Simulation summary

Calculations on cubic ZrCs2I6 with DFT-LDA yield a volume of the unit cell (Z = 4) of 1436 Å³.

With DFT (r2SCAN), we obtain for Mo2GeB2 (P4/mbm) a volume of the unit cell of 109.7 Å³ and a number of formula units Z of 2.

Calculations on HfFeIrZn (F-43m) with MS-B86bl yield a volume of the unit cell of 232.2 Å³ and a number of atoms in the cell of 16.

Calculations on MgCaP (I4/mmm) with DFT (r2SCAN) yield a volume of the unit cell of 254.6 Å³ and a number of formula units Z of 4.

Calculations on Zr3Se2 (Fmmm) with PET-MAD-S 1.6 (machine-learned potential) yield a volume of the unit cell (20 atoms) of 442.4 Å³.

With PET-MAD-S 1.6 (machine-learned potential), we obtain for BiMgBaF (P4/nmm) a volume of the unit cell of 215.7 Å³, a number of formula units Z of 2 and a volume per atom of 26.96 Å³.

Calculations on alpha-Si3N4 with GFN1-xTB (tight binding) yield a volume of the unit cell of 320.0 Å³, a number of formula units Z of 4 and a volume per atom of 11.43 Å³.

Calculations on HgLi2SiO4 (I-42m) with DFT (r2SCAN) yield a volume of the unit cell of 177.1 Å³ and a number of atoms in the cell of 16.